Calculated properties

## PuBr2 (P63mc)
HSE results
calculated spin-resolved band gap (one channel): 5.05 eV

## Bi₂MgCoO₆ (No. 14)
HSE results
calculated spin-resolved band gap (one channel): 2.97 eV

## Ba3Co10O17 (R-3m)
HSE results
calculated spin-resolved band gap (one channel): 2.65 eV

## K3CeCu2Cl9 (C2/m)
HSE results
calculated spin-resolved band gap (one channel): 4.49 eV